First-principles data

compound, space group, functional, result
ZnSiN2, P-6m2, rev-vdW-DF2, unit cell volume (Z = 1) 46.91 Å³
IrRu3La8, Cm, r2SCAN meta-GGA, unit cell volume 853.9 Å³; number of atoms in the cell 24
Ba2CsPI2, P-6m2, PBEsol+D3(BJ), unit cell volume (Z = 1) 242.6 Å³
Co2NiSe4, Fd-3m, GGA-PBEsol, unit cell volume (Z = 8) 920.1 Å³
InCuAg, I4mm, MS-PBEl, unit cell volume 100.5 Å³; number of atoms in the cell 6
Nb2Cs3S11, P2_1/c, r²SCAN+rVV10, unit cell volume 1862 Å³; number of formula units Z 4
PtCu3RuTa, R3m, GGA-PBEsol, unit cell volume (hexagonal axes) 240.5 Å³; number of atoms in the cell 18
Ta2Co2GeSi, Pmc21, r2SCAN meta-GGA, unit cell volume 160.9 Å³; number of atoms in the cell 12
Ag2SrAs2, P4/nmm, PET-OMat-S (machine-learned potential), unit cell volume 227.3 Å³; number of formula units Z 2
VCaO2, R-3m, r²SCAN+U, unit cell volume (hexagonal axes) 139.3 Å³; number of formula units Z 3; volume per atom 11.61 Å³
IrCsS2, R-3m, vdW-DF-cx, unit cell volume (hexagonal axes) 261.4 Å³; number of atoms in the cell 12
Ti4MoGa3, I4/mmm, r2SCAN meta-GGA, unit cell volume (Z = 2) 248.8 Å³